Computed values

[r2SCAN meta-GGA] Y6NiSe5 (No. 12): bulk modulus = 67 GPa